* NiIrZnSn (#216): r2SCAN meta-GGA 450 nm reflectance 40 %, 550 nm reflectance 46 %, 633 nm reflectance 49 %, 650 nm reflectance 50 %
* HfCoZn (#63): r2SCAN meta-GGA 450 nm reflectance 52 %, 550 nm reflectance 56 %, 633 nm reflectance 54 %, 650 nm reflectance 53 %
* Y$_2$Pt$_4$CuAl$_3$ (#115): r2SCAN meta-GGA 450 nm reflectance 46 %, 550 nm reflectance 54 %, 633 nm reflectance 63 %, 650 nm reflectance 64 %
* YCu$_2$Al (#194): r2SCAN meta-GGA 450 nm reflectance 39 %, 550 nm reflectance 55 %, 633 nm reflectance 55 %, 650 nm reflectance 54 %
* La3Pt4Ga7 (C2/m): r2SCAN meta-GGA 450 nm reflectance 52 %, 550 nm reflectance 60 %, 633 nm reflectance 63 %, 650 nm reflectance 63 %
* Ti$_2$WFe$_5$B$_2$ (#127): r2SCAN meta-GGA 450 nm reflectance 60 %, 550 nm reflectance 62 %, 633 nm reflectance 60 %, 650 nm reflectance 60 %
* BaNi$_2$Si$_2$ (#139): r2SCAN meta-GGA 450 nm reflectance 35 %, 550 nm reflectance 43 %, 633 nm reflectance 61 %, 650 nm reflectance 63 %
* AgAuSn$_6$ (#148): r2SCAN meta-GGA 450 nm reflectance 81 %, 550 nm reflectance 80 %, 633 nm reflectance 81 %, 650 nm reflectance 82 %
* Mg$_3$InGa$_{12}$ (#123): r2SCAN meta-GGA 450 nm reflectance 90 %, 550 nm reflectance 90 %, 633 nm reflectance 90 %, 650 nm reflectance 90 %
* MnNiIr$_6$ (#123): r2SCAN meta-GGA 450 nm reflectance 74 %, 550 nm reflectance 71 %, 633 nm reflectance 70 %, 650 nm reflectance 70 %
* CaCu6Sb4 (P-6): r2SCAN meta-GGA 450 nm reflectance 53 %, 550 nm reflectance 56 %, 633 nm reflectance 55 %, 650 nm reflectance 56 %
* AuGeSb (#5): r2SCAN+rVV10 450 nm reflectance 60 %, 550 nm reflectance 57 %, 633 nm reflectance 58 %, 650 nm reflectance 58 %
* CaGaSn2 (I4/mmm): r2SCAN meta-GGA 450 nm reflectance 74 %, 550 nm reflectance 79 %, 633 nm reflectance 73 %, 650 nm reflectance 72 %
* Pt$_2$Zn$_3$ (#12): r2SCAN meta-GGA 450 nm reflectance 48 %, 550 nm reflectance 53 %, 633 nm reflectance 55 %, 650 nm reflectance 56 %
* Sc$_4$GeS$_2$ (#63): r2SCAN meta-GGA 450 nm reflectance 40 %, 550 nm reflectance 39 %, 633 nm reflectance 39 %, 650 nm reflectance 40 %
* Y$_3$BiP$_2$ (#164): r2SCAN+rVV10 450 nm reflectance 35 %, 550 nm reflectance 39 %, 633 nm reflectance 40 %, 650 nm reflectance 41 %
* Zn$_2$Ga (#139): r2SCAN meta-GGA 450 nm reflectance 83 %, 550 nm reflectance 72 %, 633 nm reflectance 66 %, 650 nm reflectance 66 %
* BaZrIr (#129): r2SCAN meta-GGA 450 nm reflectance 42 %, 550 nm reflectance 40 %, 633 nm reflectance 35 %, 650 nm reflectance 35 %
* Y2Rh3PtGa4 (P-4m2): r2SCAN meta-GGA 450 nm reflectance 53 %, 550 nm reflectance 50 %, 633 nm reflectance 53 %, 650 nm reflectance 56 %
* SrRh$_6$Se$_8$ (#148): r2SCAN meta-GGA 450 nm reflectance 44 %, 550 nm reflectance 48 %, 633 nm reflectance 48 %, 650 nm reflectance 48 %
* UNH (R-3m): r2SCAN meta-GGA 450 nm reflectance 21 %, 550 nm reflectance 18 %, 633 nm reflectance 19 %, 650 nm reflectance 18 %
* Ca$_2$RuAgN (#123): r2SCAN meta-GGA 450 nm reflectance 55 %, 550 nm reflectance 55 %, 633 nm reflectance 58 %, 650 nm reflectance 59 %
* Sr$_2$Au$_5$Zn$_2$ (#123): r2SCAN meta-GGA 450 nm reflectance 71 %, 550 nm reflectance 67 %, 633 nm reflectance 64 %, 650 nm reflectance 66 %
* Sr$_3$RhTi$_2$O$_9$ (#123): r2SCAN meta-GGA 450 nm reflectance 22 %, 550 nm reflectance 17 %, 633 nm reflectance 19 %, 650 nm reflectance 20 %
* Mg$_{13}$Rh (#12): r2SCAN meta-GGA 450 nm reflectance 80 %, 550 nm reflectance 80 %, 633 nm reflectance 80 %, 650 nm reflectance 80 %
* WMo$_{15}$ (#65): r2SCAN meta-GGA 450 nm reflectance 60 %, 550 nm reflectance 59 %, 633 nm reflectance 59 %, 650 nm reflectance 59 %
* ScCu$_8$Au$_3$ (#156): r2SCAN meta-GGA 450 nm reflectance 60 %, 550 nm reflectance 57 %, 633 nm reflectance 60 %, 650 nm reflectance 61 %
* Sc$_3$Ni$_4$Al$_2$ (#12): r2SCAN meta-GGA 450 nm reflectance 47 %, 550 nm reflectance 53 %, 633 nm reflectance 54 %, 650 nm reflectance 54 %
* Ti$_2$Pd$_2$Pt (#63): r2SCAN meta-GGA 450 nm reflectance 50 %, 550 nm reflectance 50 %, 633 nm reflectance 48 %, 650 nm reflectance 48 %
* TiV$_2$Co (#71): r2SCAN meta-GGA 450 nm reflectance 55 %, 550 nm reflectance 58 %, 633 nm reflectance 60 %, 650 nm reflectance 60 %
* Ba4HfNb9O18 (P4/mmm): r2SCAN meta-GGA 450 nm reflectance 23 %, 550 nm reflectance 37 %, 633 nm reflectance 35 %, 650 nm reflectance 34 %
* YRhInGa$_4$ (#123): r2SCAN meta-GGA 450 nm reflectance 49 %, 550 nm reflectance 58 %, 633 nm reflectance 56 %, 650 nm reflectance 55 %